Simulation summary

formula; symmetry; theory; result
ZnGaSn₂; #160; r²SCAN; "convex hull distance ΔE_hull 150 meV atom⁻¹; cohesive energy of the solid 2.56 eV/atom; N(E_F) 0.30 per eV per atom; bare Sommerfeld coefficient 2.80 mJ/(mol K²); D_calc 6.59 g/cm3; formation energy per atom including spin-orbit coupling 0.152 eV/atom"
K₃Ca₄F₁₂; #204; r²SCAN; "convex hull distance ΔE_hull 84 meV atom⁻¹; cohesive energy of the solid 4.66 eV/atom; N(E_F) 0.87 per eV per atom; bare Sommerfeld coefficient 39.1 mJ/(mol K²); D_calc 2.47 g/cm3"
Mg₃Pt₃Ga₂; #193; r²SCAN; "convex hull distance ΔE_hull 115 meV atom⁻¹; cohesive energy of the solid 4.18 eV/atom; N(E_F) 0.29 per eV per atom; bare Sommerfeld coefficient 5.52 mJ/(mol K²); D_calc 9.97 g/cm3; formation energy per atom including spin-orbit coupling -0.667 eV/atom"
La2Y3In4; P21/c; r²SCAN; "convex hull distance ΔE_hull 0.0 meV atom⁻¹; cohesive energy of the solid 3.95 eV/atom; N(E_F) 0.62 per eV per atom; bare Sommerfeld coefficient 13.14 mJ/(mol K²); D_calc 6.03 g/cm3"